AsBa₂Sb₂ [Immm] by r2SCAN+rVV10 => shortest Sb–As bond length 3.13 Å, shortest Ba–As bond length 3.46 Å
Al₃FeTm₂ [P6₃/mmc] by r2SCAN (remark: 4f moments left out) => largest atom-resolved magnetic moment 2.67 Bohr magnetons, saturation magnetisation μ_0M_s 0.00 T, magnitude of the spin polarization at the Fermi level 0.00 %, energy of the lowest non-ferromagnetic order relative to the ferromagnetic state -64 meV per magnetic atom
CoIn₈ [P-62m], under biaxial strain of +1.5% in the (0001) plane by PBEsol => average volume per atom 23 A^3/atom
Co₂P₂SSe [P2₁] by PET-OMat-S+D3(BJ) (machine-learned potential) => K0 161 GPa